Calculated properties

AgZnScSe3 (space group R3m)
functional: r²SCAN
cell volume (hexagonal axes): 876.6 Å³
number of formula units Z: 6

perovskite potassium zinc fluoride
functional: GGA-PBEsol
unit cell volume: 66.31 Å³
number of formula units Z: 1